r²SCAN predicts that Li4Al3Ge3O12Cl (P-43n) has an optical permittivity ε_opt of 2.51, a lowest optical phonon frequency at Γ of 102 cm^-1, a highest zone-centre phonon wavenumber with the longitudinal-optical (LO) correction of 908 cm^-1 and an average frequency of the IR-active modes of 245 cm^-1.

r²SCAN predicts that copper(I) vanadate (Cu₃VO₄) (Pmn2₁) has an optical permittivity ε_opt of 9.65, a lowest optical phonon frequency at Γ of 53 cm^-1 and a highest zone-centre phonon wavenumber with the longitudinal-optical (LO) correction of 780 cm^-1.